Computed values

compound & space group & case & theory & result \\
\hline
magnesium titanium oxide (Mg3Ti2O7) & #36 & 600 K & DFT-r2SCAN & κ_ph 2.7 W m-1 K-1; isotopically pure lattice thermal conductivity 2.7 W m-1 K-1; κ_L at 100 nm grain size 2.5 W m-1 K-1; lattice thermal diffusivity 0.70 mm²/s; volumetric specific heat at constant volume 3.79 MJ/(m³ K); anharmonic linewidth/frequency (heat-capacity-weighted, %) 7.3 \\
barium phosphide (BaP3) & #14 & 600 K & r2SCAN+rVV10 & phononic part of the thermal conductivity for heat flow along the crystallographic a axis 0.97 W m-1 K-1; phonon thermal conductivity along b 0.80 W m-1 K-1; lattice thermal conductivity along [001] 1.1 W m-1 K-1 \\
ordered CaSe0.5S0.5 & #123 & 300 K & DFT-r2SCAN & phononic part of the thermal conductivity for heat flow along the crystallographic a axis 13 W m-1 K-1; phonon thermal conductivity along b 13 W m-1 K-1; lattice thermal conductivity along [001] 11 W m-1 K-1 \\
Sr2SiO4 & Fddd & at 600 K & DFT-r2SCAN & phononic part of the thermal conductivity for heat flow along the crystallographic a axis 2.1 W m-1 K-1; phonon thermal conductivity along b 2.9 W m-1 K-1; lattice thermal conductivity along [001] 2.2 W m-1 K-1 \\
Na4Al3Ge3O12I & P-43n & at 300 K & DFT-r2SCAN & κ_ph 2.8 W m-1 K-1; isotopically pure lattice thermal conductivity 2.8 W m-1 K-1; κ_L at 100 nm grain size 1.8 W m-1 K-1; lattice thermal diffusivity 1.5 mm²/s; volumetric specific heat at constant volume 1.81 MJ/(m³ K); anharmonic linewidth/frequency (heat-capacity-weighted, %) 2.6 \\
defect chalcopyrite CdGa2Te4 & I-4 & at 600 K & r2SCAN+rVV10 & phononic part of the thermal conductivity for heat flow along the crystallographic a axis 1.6 W m-1 K-1; phonon thermal conductivity along b 1.6 W m-1 K-1; lattice thermal conductivity along [001] 1.8 W m-1 K-1 \\
barium zinc arsenide (Ba2Zn2As3) & #12 & 300 K & r2SCAN+rVV10 & phononic part of the thermal conductivity for heat flow along the crystallographic a axis 1.7 W m-1 K-1; phonon thermal conductivity along b 2.4 W m-1 K-1; lattice thermal conductivity along [001] 1.6 W m-1 K-1 \\
thulium oxyiodide & #129 & 300 K & r2SCAN+rVV10 & phononic part of the thermal conductivity for heat flow along the crystallographic a axis 8.6 W m-1 K-1; phonon thermal conductivity along b 8.6 W m-1 K-1; lattice thermal conductivity along [001] 0.65 W m-1 K-1 \\
sodium lanthanum ruthenium oxide (NaLa2RuO6) & #14 & 600 K & DFT-r2SCAN & κ_ph 1.7 W m-1 K-1; isotopically pure lattice thermal conductivity 1.7 W m-1 K-1; κ_L at 100 nm grain size 1.4 W m-1 K-1; lattice thermal diffusivity 0.57 mm²/s; volumetric specific heat at constant volume 2.93 MJ/(m³ K); anharmonic linewidth/frequency (heat-capacity-weighted, %) 6.6 \\
strontium aluminum selenide (SrAl2Se4) & #66 & 600 K & r2SCAN+rVV10 & κ_ph 1.4 W m-1 K-1; isotopically pure lattice thermal conductivity 1.4 W m-1 K-1; κ_L at 100 nm grain size 1.1 W m-1 K-1; lattice thermal diffusivity 0.90 mm²/s; volumetric specific heat at constant volume 1.53 MJ/(m³ K); anharmonic linewidth/frequency (heat-capacity-weighted, %) 3.0 \\
MnMg4Te4S & #82 & 300 K & r2SCAN+rVV10 & κ_ph 6.8 W m-1 K-1; isotopically pure lattice thermal conductivity 7.0 W m-1 K-1; κ_L at 100 nm grain size 2.6 W m-1 K-1; lattice thermal diffusivity 5.4 mm²/s; volumetric specific heat at constant volume 1.27 MJ/(m³ K); anharmonic linewidth/frequency (heat-capacity-weighted, %) 1.1 \\
ScIn3S6 & P21/m & at 300 K & DFT-r2SCAN & κ_ph 1.2 W m-1 K-1; isotopically pure lattice thermal conductivity 1.2 W m-1 K-1; κ_L at 100 nm grain size 1.0 W m-1 K-1; lattice thermal diffusivity 0.66 mm²/s; volumetric specific heat at constant volume 1.82 MJ/(m³ K); anharmonic linewidth/frequency (heat-capacity-weighted, %) 4.8 \\